HSE06 with spin-orbit coupling where it matters, over all directions predicts that Ga4Se3S (P63mc) (carriers: electrons) has a CBM effective mass of 0.42 m_0. DFT-r2SCAN gives Nb2Pt (I4/mcm) (+1.6% biaxial strain parallel to (001), zero out-of-plane strain) (remark: without LO-TO splitting) an ω_max(Γ) of 258 cm-1. DFT-r2SCAN predicts that Ca2PtZn4Ga3 (P-4m2) has an ε′(633 nm) of -6.5 and an imaginary part of the dielectric function at 633 nm of 16. optB88-vdW predicts that PtAuAl4 (P4/mmm) has an atomic volume of 18.1 Å^3/atom. r2SCAN+rVV10 with HSE06 band edges gives magnesium at the copper position in AgCuGa2Te2Se2 (C2) (growth conditions giving the lowest defect formation energy) a formation energy ΔE_f with the Fermi level at the center of the bandgap of 0.52 eV. DFT (LDA) gives a sheet of GeBiTe3 (P-31m) (2 layers) a CBM effective mass of 0.09 m_0. DFT-r2SCAN gives Sc2Ir5B4 (Fmmm) a R at λ = 450 nm of 49 %, a R at λ = 550 nm of 52 %, a R at λ = 633 nm of 52 % and a R at λ = 650 nm of 51 %. DFT-r2SCAN predicts that Ag2HgSnTe4(213) surface (I-4) has a surface formation energy of 0.31 J/m^2. DFT-r2SCAN predicts that Ca2NiRhSn2 (Pmc21) has an atomic volume of 21.3 Å^3/atom. r2SCAN+rVV10 gives C4H20MnN4Te2 (C2/c) a magnetization M of 0.00 μB per atom. DFT-r2SCAN gives Sr2ZnF6 (Cmce) an average QTAIM charge of Sr of 1.73 e, an average QTAIM charge of Zn of 1.50 e and an average QTAIM charge of F of -0.83 e. DFT-r2SCAN predicts that V4W (R-3m) has a magnetization M of 0.00 μB per atom. DFT-r2SCAN predicts that SrLa2Zn2Ga2 (R-3m) has an average QTAIM charge of Sr of 1.39 e, an average QTAIM charge of La of 0.88 e, an average QTAIM charge of Zn of -0.55 e and an average QTAIM charge of Ga of -1.02 e. DFT-r2SCAN gives LaMgPd (Pmma) a perceptual lightness L* of 81, an a* (CIELAB colour) of -1, a CIE b* of 13 and a chroma (C*_ab) of 13. DFT-r2SCAN gives LaNiPd (Immm) a magnetization M of 0.00 μB per atom. r2SCAN+rVV10 predicts that V3Sn (100) deposited on ZrSi2 (010) has a work of separation per unit area of 3.85 J/m^2, a minimum interfacial distance of 2.26 Å and a Φ(V3Sn) − Φ(ZrSi2) of -1.41 eV. r2SCAN+U+rVV10 predicts that PbMn3I8 (R-3m) has an atomic volume of 36.4 Å^3/atom. DFT-r2SCAN predicts that Ba3Sc(CO3)F7 (Cmcm) has a number of electrons in occupied 2p states per O atom of 4.8, an occupied O 2p band centre relative to the VBM of -2.38 eV, a number of electrons in occupied 2p states per F atom of 5.8 and an occupied F 2p band centre relative to the VBM of -2.65 eV. r2SCAN+SOC predicts that HgAs2 (P-3m1) has a spin splitting of the valence band of 0.00 meV, a VB spin-splitting coefficient α of 0.00 eV Å, a conduction-band spin splitting of 0.00 meV and a CB spin-splitting coefficient α of 0.00 eV Å. BEEF-vdW predicts that TiNb2 (Cmcm) has a density of states N(E) averaged over approximately E_F ± 0.4 eV of 1.510 states/eV per atom. MACE-MPA-0 (machine-learned potential) predicts that Li2SrSnTe4 (I-42m) has a formation energy of -0.89 eV/atom. AMSET without the carriers' screening of phonons (r2SCAN's bands fitted to HSE06's, with spin-orbit coupling) gives MgZn4Te5 (I-4) (temperature: 600, bands: hse06, carriers: electrons, doping: 19) a thermoelectric power from AMSET for 10¹⁹ electrons/cm³ at 600 K of -153 uV/K, an AMSET power factor at 600 K and optimal electron doping of 5.1 μW/(cm K²), a (S²σ)_max along the best-performing axis (n-type, T = 600 K, AMSET) of 5.1 μW/(cm K²), a thermoelectric power factor (PF) anisotropy ratio, best/worst axis, with electron doping optimised for the best axis (AMSET, T = 600 K) of 1.0 and a ZT at optimal n-type doping (T = 600 K, assumed κ_L) of 0.25. DFT-r2SCAN predicts that Ta4W5Mo4 (C2/m) has a R at λ = 450 nm of 54 %, a R at λ = 550 nm of 57 %, a R at λ = 633 nm of 59 % and a R at λ = 650 nm of 60 %. DFT-r2SCAN gives Ba2CoAuN(001) surface (P4/mmm) (terminated by CoAu over Ba2N) a WF of 4.30 eV. r2SCAN+U predicts that NiGa2SnO6 (R3) has an elastic constant C15 of 1.2 GPa. DFT-PBEsol gives Ca6Sc2O (Fm-3m) a density of states N(E) averaged over approximately E_F ± 0.2 eV of 1.860 states/eV per atom, a Hill shear modulus of 9.45 GPa, a Hill Young's modulus E_H of 25.57 GPa, a stiffness matrix element C11 of 33.11 GPa, a stiffness matrix element C12 of 26.93 GPa and a stiffness matrix element C44 of 19.08 GPa. r2SCAN+SOC predicts that LiGaMo2O8 (P-1) has a spin splitting of the valence band of 0.00 meV, a VB spin-splitting coefficient α of 0.00 eV Å, a conduction-band spin splitting of 0.00 meV and a CB spin-splitting coefficient α of 0.00 eV Å. DFT-r2SCAN predicts that Pt2Te (P63/mmc) (+1.5% uniaxial strain along [1-100]) has a lowest Γ-point phonon frequency excluding acoustic modes (imaginary reported as negative) of 50.08 cm-1. DFT-r2SCAN gives Sr2Sc2(B2O5)(BO3)2 (P-1) a calculated E_g (direct) of 5.07 eV. DFT-r2SCAN gives ZrPt4 (Imma) a closest Pt–Pt contact distance of 2.64 Å and a nearest-neighbour bond length d(Zr–Pt) of 2.78 Å. DFT-r2SCAN gives CsMgPO4 (Pnma) an average Bader volume of Cs of 37.0 Å^3, an average Bader volume of Mg of 5.0 Å^3, an average Bader volume of P of 2.7 Å^3 and an average Bader volume of O of 18.4 Å^3. r2SCAN+rVV10 gives Pb3SnSe3Te (R3m) ((0001) in-plane biaxial strain of -1%) a total energy per atom referenced to zero strain of 1.380 meV per atom and an average in-plane stress (tensile positive) of -0.745 GPa.